{"compound": "As₃PPu₄", "space_group": "Pm3̄m", "system": "ε_biax = +1.5% in the (001) plane", "method": "DFT-r2SCAN", "average in-plane normal stress (+ tensile, − compressive) [GPa]": 2.805}